Ag<sub>2</sub>Au<sub>3</sub>Zn<sub>2</sub> (#12) by r2SCAN meta-GGA → imaginary part of the interband dielectric function at 3 eV 6.2, imaginary part of the interband dielectric function at 5 eV 4.0